Computed values

- rhombohedral ScAgTe₂ in R3m, No. 160: DFT-PBEsol volume of the conventional unit cell (hexagonal axes, Z = 3) 337.7 Å³
- monoclinic InAlTeS₂ in Cm, No. 8: rVV10 conventional cell volume (Z = 4) 532.1 Å³, volume per atom 26.60 Å³
- monoclinic NH₄C₂HO₄ in P2₁/c, No. 14: r2SCAN+rVV10 unit cell volume (48 atoms) 415.2 Å³
- Cs6Cu2Si2PoTe7 in P21: hybrid DFT (HSE06) conventional cell volume 1502 Å³, number of atoms in the cell 36, volume per atom 41.72 Å³
- Nb4CoPtAl6 in P-3m1: DFT (r2SCAN) cell volume 181.3 Å³, number of atoms in the cell 12
- rhombohedral In₅P₃Sb₂ in R3m, No. 160: DFT (r2SCAN) unit cell volume (hexagonal axes) 880.7 Å³, number of atoms in the cell 30, volume per atom 29.36 Å³
- rhombohedral cesium hexafluoroaurate in R3̄m, No. 166: PBE0-1/3+SOC conventional cell volume (hexagonal axes, Z = 3) 470.5 Å³, volume per atom 19.61 Å³
- TiNbMoCo in Imm2: PET-OMat-S (machine-learned potential) volume of the conventional unit cell (8 atoms) 122.5 Å³
- cubic PtSi₂ in Fm3̄m, No. 225: rMS-RPBEl volume of the conventional unit cell 192.1 Å³, number of atoms in the cell 12, volume per atom 16.01 Å³
- trigonal IrCo₂ in P3̄m1, No. 164: DFT-PBEsol (remark: not the ground state) cell volume 35.79 Å³, number of formula units Z 1
- PbPdO2 in Imma: DFT-PBE cell volume V 252.0 Å³, number of atoms in the cell 16
- Y3Al in Pmmn: DFT (r2SCAN) unit cell volume (8 atoms) 220.2 Å³
- α-antimony telluride: DFT (r2SCAN) cell volume V (hexagonal axes, 15 atoms) 513.0 Å³, volume per atom 34.20 Å³
- rhombohedral ScInO₃ in R3̄, No. 148: AM05 unit cell volume (hexagonal axes) 399.5 Å³, number of formula units Z 6
- alpha-Fe2O3 in R-3c: PBE+U unit cell volume (hexagonal axes) 313.5 Å³, number of formula units Z 6, volume per atom 10.45 Å³
- Mg3Y3RhSi2 in P-62m: PET-OMat-S (machine-learned potential) cell volume V (Z = 1) 191.4 Å³
- inyoite (CaB₃O₃(OH)₅·4H₂O): AM05 (remark: it relaxed far from the starting structure) volume of the conventional unit cell (Z = 4) 955.8 Å³, volume per atom 8.240 Å³
- rhombohedral Y₃InAlN₅ in R3m, No. 160: DFT-PBEsol unit cell volume (hexagonal axes) 382.3 Å³, number of atoms in the cell 30
- KLaHf2Se6 in P4/mmm: MACE-MPA-0 (machine-learned potential) unit cell volume 280.2 Å³, number of formula units Z 1
- trigonal CsAgCeCl₆ in P3̄1c, No. 163: r2SCAN+rVV10 unit cell volume (18 atoms) 631.1 Å³
- Fe4ZnAl5 in Pmmm: DFT (r2SCAN) cell volume V (Z = 1) 129.3 Å³
- hexagonal LaFe₂Sn in P6₃/mmc, No. 194: DFT (LDA) volume of the conventional unit cell 158.8 Å³, number of formula units Z 2
- SnAs2Te4 in R-3m: r2SCAN+rVV10 volume of the unit cell (hexagonal axes) 1228 Å³, number of atoms in the cell 42
- monoclinic Sn₉Ge₃Si₈ in C2, No. 5: DFT-PBEsol conventional cell volume 1062 Å³, number of atoms in the cell 40
- orthorhombic MnFePd₃Ni₃ in Amm2, No. 38: MACE-MPA-0 (machine-learned potential) volume of the conventional unit cell (16 atoms) 212.4 Å³
- Ni4VSi3 in Cmm2: DFT-PBEsol unit cell volume (16 atoms) 179.8 Å³, volume per atom 11.24 Å³
- tetragonal RhCu₂In in P4/mmm, No. 123: DFT (r2SCAN) unit cell volume 56.71 Å³, number of atoms in the cell 4
- Mg4Co2PtO8 in I4/mmm: r2SCAN+U conventional cell volume 306.0 Å³, number of atoms in the cell 30
- orthorhombic Co₂Ga₃Sn in Fmm2, No. 42: DFT-PBEsol unit cell volume 363.0 Å³, number of atoms in the cell 24, volume per atom 15.13 Å³
- tetragonal PZT 50/50 in P4/mmm, No. 123: MACE-MPA-0 (machine-learned potential) volume of the conventional unit cell 137.0 Å³, number of atoms in the cell 10
- B1 aluminum nitride: DFT-PBEsol volume of the unit cell (8 atoms) 66.17 Å³, volume per atom 8.272 Å³
- trigonal MgCdSSe in P3m1, No. 156: DFT-PBE cell volume V 105.4 Å³, number of formula units Z 1